## SO2Cl5P (space group P1)
r2SCAN+D4 results
unit cell volume (Z = 2): 448.7 Å³